First-principles data

Q: What does r²SCAN give for Ir₃Zr₂Si [R-3m]?
A: The shear modulus G is 112 GPa, the tensile modulus is 291 GPa, the ν is 0.30, the density is 13.5 g/cc, the bulk modulus is 242 GPa and the universal elastic anisotropy (A_U) is 0.56.

Task: estimate the r2SCAN+rVV10 result for HgMgSi₂P₄ [I-4].
Answer: hydrogenic donor binding energy 30.2 meV, effective Bohr radius of a hydrogenic donor 18.8 angstrom and static dielectric constant for point-charge screening 12.6